According to r²SCAN, sodium tellurite (P2$_{1}$/c) has a Na rms displacement from equilibrium along a, ⟨u_a²⟩^(1/2), at 298 K of 0.121 Å, a square root of the b-axis mean-square displacement of Na at 298 K of 0.124 Å, a 298 K rms displacement ⟨u_c²⟩^(1/2) of sodium atoms of 0.128 Å, a Te rms displacement from equilibrium along a, ⟨u_a²⟩^(1/2), at 298 K of 0.087 Å, a square root of the b-axis mean-square displacement of Te at 298 K of 0.089 Å and a 298 K rms displacement ⟨u_c²⟩^(1/2) of tellurium atoms of 0.092 Å.
According to r²SCAN, Lu$_{2}$WMo (P4mm) has an enthalpy of formation of 0.2 eV/atom.
According to r2SCAN+U, ScU$_{3}$O$_{10}$ (P-1) has a convex hull distance ΔE$_{hull}$ of 0.0 meV/atom and a ρ of 7.29 g/cm³.
According to r²SCAN, the (10-11) surface plane of YPt$_{2}$B (P6$_{2}$22) has a work function of 3.1 eV.
According to r²SCAN, La$_{2}$Al$_{3}$Si$_{4}$ (Cmce) has an electric field gradient (EFG) V$_{zz}$ at lanthanum nuclei of 1.80 ×10²¹ V/m², a La-site field-gradient asymmetry parameter of 0.58, a magnitude of C$_{Q}$(La) of 8.97 MHz and a maximum lanthanum nuclear quadrupole resonance (NQR) frequency of 1.85 MHz.
According to r²SCAN, Mg$_{2}$Rh$_{3}$Ga (Cmmm) has a magnitude of C$_{Q}$(Ga) of 9.89 MHz and a maximum gallium nuclear quadrupole resonance (NQR) frequency of 5.31 MHz.
According to r²SCAN, MgPd$_{3}$Au$_{4}$ (C222) has an ω$_{p}$ of 5.44 eV, an RMS Fermi velocity of 7.42 ×10⁵ m/s, a ρ$_{0}$ × λ of 12.9 ×10⁻¹⁶ Ω m², a lowest plasma frequency ω$_{p}$ of 5.33 eV, a maximum plasma frequency of 5.49 eV and a ρ$_{0λ}$ along the best axis of 12.3 ×10⁻¹⁶ Ω m².
At the r²SCAN level, NaLiF$_{2}$ (R-3m) shows a conduction-band density-of-states effective mass of 0.69 m_e, a conduction band effective density of states N$_{c}$ at room temperature of 1.4e+19 cm⁻³, a CB1–CB2 separation of 3.31 eV, a valence-band hole effective mass of 6.3 m_e, a density of states effective mass of holes of 14 m_e and an effective valence band density of states (300 K) of 1.3e+21 cm⁻³.
According to r²SCAN, La2Sc2O (P-3m1) has a shear modulus μ of 19 GPa and a Young's modulus E of 49 GPa.
According to vdW-DF3-opt2, SnSb$_{2}$Te$_{4}$ (R-3m) has a ρ of 6.39 g/cm³ and an energy relative to competing phases of 1 meV/atom. Experiment gives it a density of 6.493 g/cm³ (trigonal, calculated from lattice parameters).
According to HSE, the (0 0 1) surface plane of C$_{8}$H$_{6}$Br$_{2}$Cl$_{2}$CuN$_{4}$ (P2$_{1}$/c) (H (out of NH) termination above C, N (out of NH), H, C, C, Cl, NBr, C, CuH$_{2}$, C, NBr, Cl, C, C, H, NH, C, C, NH and H, from the bulk band edges) has a surface electron affinity of 3.4 eV.
At the r²SCAN level, ScZn$_{2}$Ga (P4/mmm) shows an interband contribution to ε$_{2}$ at 3 eV of 13 and an interband contribution to ε$_{2}$ at 5 eV of 10.